Computed values

strontium zinc tungstate (Sr2ZnWO6) (Fm-3m, cubic) by DFT-LDA -> volume of the conventional unit cell (40 atoms) 485.5 Å³